Formula, Space group, Method, Onset of direct absorption at 1 per μm [eV], Calculated onset above band gap [eV], Onset of direct absorption at 10 per μm [eV], Direct absorption at 589 nm [per μm], Efficiency of an ideal solar cell 0.5 μm thick by direct absorption [%]
BaHfF6, Cmme, r2SCAN shifted to the HSE06 gap, 9.68, 0.16, 9.89, 0.00, 0.0